DFT results

Bi2TiO5 in Cmc21 by r2SCAN -> E_hull 14 meV per atom, cohesive energy per atom 5.00 eV per atom, volumetric mass density 7.31 g/cm^3, ΔE_f with SOC -1.952 eV per atom
Sc5Ir6Ga in #71, 193Ir Mössbauer spectrum by r2SCAN -> average isomer shift relative to Ir metal 0.59 mm/s
NaPr(SeO4)2 in #2, at 300 kelvin by r2SCAN -> wavenumber below which vibrational modes carry 50% of the heat current 44 1/cm, wavenumber below which vibrational modes carry 90% of the heat current 230 1/cm
IrZn7 in #225 by r2SCAN -> V_zz at the Ir nucleus 0.00 ×10²¹ V/m²
SrCu2SiS3Se in P1, +0.8% biaxial strain in the (001) plane by r2SCAN+D4 -> average ε_∞ 5.960, orientationally averaged refractive index in the long-wavelength limit 2.441
In2RhTa3O6F12 in P-3 by the Bethe-Salpeter equation (on r2SCAN's bands) -> E_b^BSE (lowest singlet exciton) 3.850 eV, ΔE_ST 606.9 meV, first bright exciton's oscillator strength in its most strongly absorbed polarisation 0.2 per nm³, total oscillator strength of the lowest bright exciton 0.15 per nm³, energy spacing from the lowest singlet exciton (S_1) to the first nondark one 3045 meV, splitting between the lowest singlet and the lowest bright exciton 3045 meV
RuIrO4 in Cmmm, (110) surface, ending in O over Ir by r2SCAN -> work function Φ 6.10 eV
Sc3PdIn3Ge2 in P-62m by r2SCAN -> wavelength of the reflectance dip 550 nm, reflectance at the dip 49 %
rutile FeF2, at 300 kelvin by r2SCAN+U -> median phonon MFP for thermal transport 15 nm, median group speed of heat-conducting phonon modes 2.8 km/s, thermal-conductivity-weighted median phonon lifetime 5.0 ps
Sc4CoAu3 in #123 by r2SCAN+SOC -> spin-only magnetisation 0.06 T
ordered TiGe0.25Si1.75 in #2, at 300 kelvin by r2SCAN -> third- to second-order force ratio F_3/F_2 in percent at classical thermal displacements 14, 4ph percentage of the scattering rate of heat-carrying modes 5, percentage contribution of tunneling to thermal conductivity 5
Sr3Zr2O6 in #36 by r2SCAN -> volume per atom 16.2 Å3/atom
Pb2ZrTiO6 in #160, La incorporated on the Pb sublattice (LaPb), Wyck. 3a, frac. coords. 0 0 0.5 by HSE06 (remark: further charges may be stable) -> (0/+1) thermodynamic transition level above the valence band edge 3.32 eV, (0/+1) thermodynamic transition level below the conduction band edge 0.58 eV
Sr2PtGa4Sn2 in #139, 119Sn Mössbauer spectrum by r2SCAN -> chemical isomer shift of tin relative to SnO2 or CaSnO3 2.10 mm/s, Mössbauer quadrupole splitting of tin -0.10 mm/s, V_zz at the Sn nucleus 1.15 ×10²¹ V/m², Sn quadrupolar asymmetry parameter η_Q 0.00
Zr5Zn2Sb in #140 by r2SCAN -> occupation n_4d per Zr atom 3.3, centre of gravity of the occupied Zr 4d states with respect to the Fermi energy -1.55 eV, occupation n_3d per Zn atom 9.9, centre of gravity of the occupied Zn 3d states with respect to the Fermi energy -7.11 eV, occupation n_5s per Sb atom 1.5, centre of gravity of the occupied Sb 5s states with respect to the Fermi energy -10.40 eV
YCu9In2 in R-3m by r2SCAN -> E_form -0.15 eV per atom